Task: estimate the HSE03 result for the As1 Ga3 In2 Sb4 (1 0 0) surface (space group Imm2, #44) (slab thickness = 4.4 Å).
Answer: surface electron affinity 3.8 eV

Experimentally, Gd2O3 (Ia-3) has a surface electron affinity of 2.5 eV.
Q: What does HSE give for the monoclinic Gd$_{2}$O$_{3}$ (2 0 $\bar{1}$) surface (space group C2/m, #12) (outermost layer O, subsurface O and 2 Gd, from the bulk band edges)?
A: The surface electron affinity is 1.7 eV.

Q: What does HSE give for the (11-22) surface of BaInGaF6 (space group P3m1) (ending in half a plane of F over InF, from the bulk band edges)?
A: The surface electron affinity is 1.2 eV.

Task: estimate the r2SCAN+U result for the (001) surface of Ca2FeSbO6 (space group P21/c) (ending in 2 O over FeSb, from the bulk band edges).
Answer: surface electron affinity 3.9 eV

Task: estimate the LDA result for the K1 N1 O2 (0 0 1) surface (space group P2$_{1}$/c, #14) (slab thickness = 6.7 Å).
Answer: surface electron affinity 2.6 eV

Q: What does HSE give for the O7 W1 Y3 (0 0 1) surface (space group C222$_{1}$, #20) (outermost layer Y$_{2}$O$_{3}$, subsurface 2 O, from the bulk band edges)?
A: The surface electron affinity is 1.6 eV.

Q: What does BLYP give for the As1 Ca1 Mg1 Sb1 Sr1 (1 0 0) surface (space group Cmc2$_{1}$, #36) (slab thickness = 9.0 Å)?
A: The surface electron affinity is 2.2 eV.

Task: estimate the HSE result for the Al1 Ca1 N3 Si1 (1 0 0) surface (space group P2$_{1}$, #4) (outermost layer AlN, subsurface Ca, from the bulk band edges).
Answer: surface electron affinity -0.4 eV

Task: estimate the r²SCAN result for the Hg1 S3 Zn2 (11$\bar{2}$0) surface (space group P3m1, #156) (slab thickness = 5.8 Å).
Answer: surface electron affinity 4.0 eV

Task: estimate the LDA result for a (11-20) film of KNaGe2As2 (about 8 Å thick, with Li for the outermost Na) (remark: doubtful: the cells may differ in a second way, such as a distortion that only some of them made, so their differences needn't come from the stated change).
Answer: electron affinity 2.3 eV

Task: estimate the HSE result for the Mn1 S4 Se2 W2 (1 0 0) surface (space group Pc, #7) (outermost layer S, subsurface W, S and S, from the bulk band edges).
Answer: surface electron affinity 4.6 eV

Task: estimate the HSE result for the Ge1 Sn1 Te2 (0 1 0) surface (space group Pm, #6) (outermost layer half a layer of SnTe, subsurface GeTe, from the bulk band edges).
Answer: surface electron affinity 3.9 eV

Q: What does rVV10 give for a free-standing 2D crystal of Mo4 S5 Se2 Te1 (space group Pm, #6) (3-layer stack) (remark: doubtful)?
A: The surface electron affinity is 4.0 eV.

When Mg3 Sb2 (P-3m1) is measured, the surface electron affinity is 3 eV.
Q: What does r2SCAN+rVV10 give for the Mg3 Sb2 (0001) surface (space group P$\bar{3}$m1, #164) (outermost layer half a layer of Mg, subsurface Sb, from the bulk band edges)?
A: The surface electron affinity is 3.2 eV.

Q: What does r²SCAN give for the Ba4 O9 Ta2 (10$\bar{1}$0) surface (space group P6$_{3}$/m, #176) (outermost layer 2 Ba (out of Ba$_{2}$Ta$_{2}$), subsurface 2 O, O, O, 2 Ta (out of Ba$_{2}$Ta$_{2}$) and 2 O, from the bulk band edges)?
A: The surface electron affinity is -0.5 eV.

Task: estimate the r²SCAN result for the Ba3 Lu2 O6 (0 0 1) surface (space group I4/mmm, #139) (outermost layer O, subsurface Ba, from the bulk band edges).
Answer: surface electron affinity 1.6 eV

Experiment gives O1 Sn1 (P4/nmm) a surface electron affinity of 3.8 eV (printed film about 4 nm thick, UPS).
Task: estimate the HSE result for the O1 Sn1 (1 3 0) surface (space group Pmn2$_{1}$, #31) (outermost layer O1 Sn1, subsurface O1 Sn1, from the bulk band edges).
Answer: surface electron affinity 2.8 eV

Q: What does r2SCAN+rVV10 give for the (10-11) surface of Sr3Te2S (space group P-3m1) (ending in half a plane of S over Sr, from the bulk band edges)?
A: The surface electron affinity is 2.8 eV.

Task: estimate the HSE result for the La2 Mg1 O6 Ru1 (10$\bar{1}$1) surface (space group R$\bar{3}$, #148) (outermost layer O, subsurface LaO, O and Ru, from the bulk band edges).
Answer: surface electron affinity 2.1 eV

Q: What does r²SCAN give for the (001) facet of KZn(HPO4)(H2PO4)·H2O (space group P-1) (outermost layer H, subsurface H2O2, from the bulk band edges)?
A: The surface electron affinity is 2.0 eV.

Q: What does r²SCAN give for the Hf2 N2 O1 (1 1 2) surface (space group I4/mmm, #139) (outermost layer Hf, subsurface ON$_{2}$, from the bulk band edges)?
A: The surface electron affinity is 0.5 eV.

Q: What does r²SCAN give for the Ba1 O4 Ru1 (0 1 0) surface (space group P2$_{1}$/c, #14) (outermost layer half a layer of O, subsurface O, BaRuO, O, O, BaRuO, O, 2 O and O, from the bulk band edges)?
A: The surface electron affinity is 4.0 eV.

Q: What does HSE give for the Ag2 Ge1 O3 (1 1 0) surface (space group Cmc2$_{1}$, #36) (outermost layer Ag, subsurface O, from the bulk band edges)?
A: The surface electron affinity is 5.8 eV.

Q: What does HSE give for the Al1 O8 Sr4 Ta1 (1 1 1) surface (space group Cmmm, #65) (outermost layer half a layer of O, subsurface 2 Sr, from the bulk band edges)?
A: The surface electron affinity is -0.1 eV.

Task: estimate the r²SCAN result for the Cs1 N3 O4 (0 1 0) surface (space group Pca2$_{1}$, #29) (outermost layer O, subsurface O and O, from the bulk band edges).
Answer: surface electron affinity 3.7 eV

Q: What does r²SCAN give for the Cs$_{3}$NpO$_{4}$(OH)$_{2}$·3H$_{2}$O (1 1 $\bar{1}$) surface (space group C2/c, #15) (outermost layer 2 H, subsurface O (out of CsO$_{2}$), H, 2 Cs, CsO (out of CsO$_{2}$), O, OH, O$_{3}$H, H, H and H, from the bulk band edges)?
A: The surface electron affinity is 2.7 eV.

Task: estimate the r2SCAN+SOC result for the As4 Ba3 In2 (1 1 0) surface (space group C2/m, #12) (slab thickness = 12.5 Å).
Answer: surface electron affinity 2.8 eV

Task: estimate the HSE result for the Cu2 Mg1 O4 (2 1 1) surface (space group I4$_{1}$/a, #88) (outermost layer Cu, subsurface O, from the bulk band edges).
Answer: surface electron affinity 5.9 eV

Task: estimate the r²SCAN result for the Cu7 O12 Y1 (1 0 0) surface (space group Im$\bar{3}$, #204) (outermost layer YCu$_{3}$O$_{4}$, subsurface 2 O, from the bulk band edges).
Answer: surface electron affinity 4.7 eV

Task: estimate the HSE result for the H2 K1 O2 P1 (0 1 0) surface (space group C2/c, #15) (outermost layer 2 H, subsurface K, from the bulk band edges).
Answer: surface electron affinity 0.0 eV

Task: estimate the r2SCAN+rVV10 result for the Ba1 Ge1 Se4 Zn1 (1 0 0) surface (space group Ama2, #40) (outermost layer half a layer of Ba, subsurface Se, from the bulk band edges).
Answer: surface electron affinity 2.5 eV

Task: estimate the HSE result for the (01-1) surface of Sb8Se9S3 (space group P-1) (ending in 2 Se over 2 Se, from the bulk band edges).
Answer: surface electron affinity 4.5 eV